Computed values

1. KIrSe2 [P-3m1], on the lattice of KIrS2: DFT-r2SCAN arithmetic mean of the Voigt and Reuss shear moduli 45.32 GPa, Hill-averaged Young's modulus 120.1 GPa, elastic stiffness c11 182.6 GPa, elastic stiffness c12 101.8 GPa, elastic stiffness c13 80.90 GPa
2. MgZn2SeTe2 [#156]: PET-OMAD-S (machine-learned potential) arithmetic mean of the Voigt and Reuss shear moduli 18.83 GPa, Hill-averaged Young's modulus 49.75 GPa, elastic stiffness c11 73.56 GPa, elastic stiffness c12 32.42 GPa, elastic stiffness c13 29.07 GPa, elastic stiffness c33 88.68 GPa
3. HfNb3P4 [Pm-3m]: DFT-HSE06 arithmetic mean of the Voigt and Reuss shear moduli 107.8 GPa, Hill-averaged Young's modulus 269.3 GPa, elastic stiffness c11 465.3 GPa, elastic stiffness c12 35.56 GPa, elastic stiffness c44 65.29 GPa, ν_VRH 0.249
4. Cd6STe5 [#164]: MACE-MPA-0 (machine-learned potential) arithmetic mean of the Voigt and Reuss shear moduli 16.66 GPa, Hill-averaged Young's modulus 44.49 GPa, elastic stiffness c11 65.05 GPa, elastic stiffness c12 36.13 GPa, elastic stiffness c13 33.81 GPa, elastic stiffness c33 68.20 GPa
5. SrCaO2 [Pnma]: SevenNet-0 (machine-learned potential) arithmetic mean of the Voigt and Reuss shear moduli 29.54 GPa, Hill-averaged Young's modulus 78.87 GPa, ν_VRH 0.335, longitudinal acoustic velocity (polycrystalline average) 5.412 km/s, polycrystalline transverse sound velocity 2.696 km/s, ΘD (elastic) 355.1 K
6. MoWSe2Te2 [#187]: r2SCAN+rVV10 arithmetic mean of the Voigt and Reuss shear moduli 33.86 GPa, Hill-averaged Young's modulus 81.43 GPa, elastic stiffness c11 164.5 GPa, elastic stiffness c12 36.44 GPa, elastic stiffness c13 11.21 GPa
7. Co5Pt3Pd2 [#123]: PET-OMat-S (machine-learned potential) arithmetic mean of the Voigt and Reuss shear moduli 90.91 GPa, Hill-averaged Young's modulus 227.3 GPa, elastic stiffness c11 326.7 GPa, elastic stiffness c12 46.00 GPa, elastic stiffness c13 102.5 GPa, elastic stiffness c33 217.6 GPa
8. MoAl5 [#155]: EAM (force field) (remark: doubtful: it relaxed to a cell whose proportions differ from the given one's by over 8%) arithmetic mean of the Voigt and Reuss shear moduli 20.38 GPa, Hill-averaged Young's modulus 55.85 GPa, elastic stiffness c11 104.2 GPa, elastic stiffness c12 59.43 GPa, elastic stiffness c13 45.64 GPa, elastic stiffness c33 137.0 GPa